First-principles data

Task: estimate the WC result for Ca4BiS2Cl [I4/mmm, No. 139].
Answer: C13 16.60 GPa, C33 98.46 GPa, C44 21.95 GPa, polycrystalline Poisson's ratio ν (Hill average) 0.235, polycrystalline longitudinal elastic wave velocity v_l 4.753 km/s and transverse elastic wave velocity in the polycrystal 2.797 km/s

Q: What does r²SCAN give for LaPr2SmO4Se3 [Amm2, No. 38]?
A: The energy offset between the first and second valence bands is 0.10 eV.

Task: estimate the r2SCAN + SOC result for electrons in TbOCl [P4/nmm].
Answer: Seebeck coefficient (1e+18 cm⁻³ doping, 600 K) -512 μV K⁻¹, Seebeck coefficient (1e+19 cm⁻³ doping, 600 K) -318 μV K⁻¹, Seebeck coefficient (1e+20 cm⁻³ doping, 600 K) -156 μV K⁻¹ and Seebeck coefficient (1e+21 cm⁻³ doping, 600 K) -132 μV K⁻¹

Task: estimate the r²SCAN result for Zn4Ta2O9 [P-1, No. 2].
Answer: effective mass of holes at 25° to the b-axis 1.9 m_e, hole effective mass m_h* at 17° to the [011] axis 2.5 m_e and hole mass 3° off the bc-plane normal 20 m_e

Q: What does r²SCAN give for YPt4In4 [P6_3/mmc, No. 194]?
A: The density is 12.17 g/cm³, the decomposition energy (negative if stable) is -6 meV per atom, the crystal binding energy relative to isolated atoms is 4.87 eV per atom and the DOS at E_F is 0.37 per eV per atom.

Task: estimate the r²SCAN result for V4CSe5 [C2/m, No. 12].
Answer: magnetic moment 0.0 μB per atom

Task: estimate the r2SCAN + SOC result for BaLa2MnN4 [Cmcm, No. 63].
Answer: orbital moment μ_L of Mn for b-axis magnetisation -0.019 Bohr magnetons and m_orb(Mn) for M ∥ a -0.015 Bohr magnetons

Q: What does GGA-PBEsol give for MgZn5O6 [P-3m1, No. 164] (at 3 GPa) (remark: without LO-TO splitting)?
A: The highest phonon wavenumber at q = 0 (without LO–TO splitting) is 604 cm⁻¹.